At the r²SCAN level, La2Cu4AlSi3 in P-4m2 shows a La-5d N(E_F) per eV per La atom of 0.54, a La-4f N(E_F) per eV per La atom of 0.075, a Cu-3d N(E_F) per eV per Cu atom of 0.12, an Al-3p N(E_F) per eV per Al atom of 0.30 and a Si-3p N(E_F) per eV per Si atom of 0.35.

According to r²SCAN+rVV10, Ta3CSe3 in R-3 has a Ta-5d N(E_F) per eV per Ta atom of 0.57, a C-2p N(E_F) per eV per C atom of 0.13 and a Se-4p N(E_F) per eV per Se atom of 0.24.

At the r²SCAN level, C15 Laves phase GdRu2 in Fd-3m shows a Gd-5d N(E_F) per eV per Gd atom of 0.40, a Gd-4f N(E_F) per eV per Gd atom of 0.022 and a Ru-4d N(E_F) per eV per Ru atom of 1.16.

According to r²SCAN, Sc6BiAs2Te3 in C2/m has a Sc-3d N(E_F) per eV per Sc atom of 0.69, a Bi-6s N(E_F) per eV per Bi atom of 0.005, a Bi-6p N(E_F) per eV per Bi atom of 0.079, an As-4s N(E_F) per eV per As atom of 0.003, an As-4p N(E_F) per eV per As atom of 0.030 and a Te-5s N(E_F) per eV per Te atom of 0.002.

At the r²SCAN level, SrMgIr in Pnma shows a Sr-4d N(E_F) per eV per Sr atom of 0.32 and an Ir-5d N(E_F) per eV per Ir atom of 0.46.

At the r²SCAN level, Ni2Rh7 in P-31m shows a Ni-3d N(E_F) per eV per Ni atom of 0.95 and a Rh-4d N(E_F) per eV per Rh atom of 1.20.

According to r²SCAN, Y2GaSnGe in Pmmn has a Ge-4p N(E_F) per eV per Ge atom of 0.23.

At the r²SCAN level, Fe3Ni4Al in I4/mmm shows a Fe-3d N(E_F) per eV per Fe atom of 0.55, a Ni-3d N(E_F) per eV per Ni atom of 0.31 and an Al-3p N(E_F) per eV per Al atom of 0.23.

At the r²SCAN level, Ca2YMg2 in Cmmm shows a Ca-3d N(E_F) per eV per Ca atom of 0.84 and an Y-4d N(E_F) per eV per Y atom of 1.14.

At the r²SCAN level, PdCu2Au in P4/mmm shows a Pd-4d N(E_F) per eV per Pd atom of 0.17, a Cu-3d N(E_F) per eV per Cu atom of 0.12 and an Au-5d N(E_F) per eV per Au atom of 0.065.

At the r²SCAN+rVV10 level, YIn2GeTe4 in P2/m shows an Y-4d N(E_F) per eV per Y atom of 0.38, an In-5s N(E_F) per eV per In atom of 0.48, an In-5p N(E_F) per eV per In atom of 0.046, a Ge-4s N(E_F) per eV per Ge atom of 0.058, a Ge-4p N(E_F) per eV per Ge atom of 0.18 and a Te-5s N(E_F) per eV per Te atom of 0.021.

At the r²SCAN+U level, Sr3Fe2GeO9 in P-3m1 shows a Sr-4d N(E_F) per eV per Sr atom of 0.010, a Fe-3d N(E_F) per eV per Fe atom of 0.076, a Ge-4s N(E_F) per eV per Ge atom of 0.004, a Ge-4p N(E_F) per eV per Ge atom of 0.008 and an O-2p N(E_F) per eV per O atom of 0.27.

At the r²SCAN level, Y2Ir2Si in C2/c shows an Y-4d N(E_F) per eV per Y atom of 0.84, an Ir-5d N(E_F) per eV per Ir atom of 0.37 and a Si-3p N(E_F) per eV per Si atom of 0.37.

At the r²SCAN level, RhPdCuIn in F-43m shows a Rh-4d N(E_F) per eV per Rh atom of 0.28, a Pd-4d N(E_F) per eV per Pd atom of 0.075, a Cu-3d N(E_F) per eV per Cu atom of 0.12, an In-5s N(E_F) per eV per In atom of 0.032 and an In-5p N(E_F) per eV per In atom of 0.16.

According to r²SCAN, Ni5Pd2Pt2 in C2/m has a Ni-3d N(E_F) per eV per Ni atom of 1.38, a Pd-4d N(E_F) per eV per Pd atom of 0.53 and a Pt-5d N(E_F) per eV per Pt atom of 0.54.

According to r²SCAN, Hf4RhAl in I422 has a Hf-5d N(E_F) per eV per Hf atom of 0.69, a Rh-4d N(E_F) per eV per Rh atom of 0.31 and an Al-3p N(E_F) per eV per Al atom of 0.24.

At the r²SCAN level, Sr3Mg7Ag4 in C2/m shows a Sr-4d N(E_F) per eV per Sr atom of 0.87 and an Ag-4d N(E_F) per eV per Ag atom of 0.028.

At the r²SCAN level, SrIr4SnP2 in P4/mmm shows a Sr-4d N(E_F) per eV per Sr atom of 0.13, an Ir-5d N(E_F) per eV per Ir atom of 0.30, a Sn-5s N(E_F) per eV per Sn atom of 0.073, a Sn-5p N(E_F) per eV per Sn atom of 0.092 and a P-3p N(E_F) per eV per P atom of 0.34.

At the r²SCAN level, Zr9Co7In14 in Fm-3m shows a Zr-4d N(E_F) per eV per Zr atom of 0.28, a Co-3d N(E_F) per eV per Co atom of 0.31, an In-5s N(E_F) per eV per In atom of 0.026 and an In-5p N(E_F) per eV per In atom of 0.17.

At the r²SCAN level, YScMg14 in P4/mmm shows an Y-4d N(E_F) per eV per Y atom of 1.69 and a Sc-3d N(E_F) per eV per Sc atom of 2.06.

At the r²SCAN level, Sc6Ni2Ge in Immm shows a Sc-3d N(E_F) per eV per Sc atom of 0.67, a Ni-3d N(E_F) per eV per Ni atom of 0.23, a Ge-4s N(E_F) per eV per Ge atom of 0.018 and a Ge-4p N(E_F) per eV per Ge atom of 0.11.

According to r²SCAN, HfAu4In in C2/m has a Hf-5d N(E_F) per eV per Hf atom of 0.41, an Au-5d N(E_F) per eV per Au atom of 0.034, an In-5s N(E_F) per eV per In atom of 0.071 and an In-5p N(E_F) per eV per In atom of 0.12.

According to r²SCAN, LiCaPb in P-6m2 has a Ca-3d N(E_F) per eV per Ca atom of 0.28, a Pb-6s N(E_F) per eV per Pb atom of 0.007 and a Pb-6p N(E_F) per eV per Pb atom of 0.65.

According to r²SCAN, V6IrPt in Pm-3 has a V-3d N(E_F) per eV per V atom of 1.10, an Ir-5d N(E_F) per eV per Ir atom of 0.31 and a Pt-5d N(E_F) per eV per Pt atom of 0.47.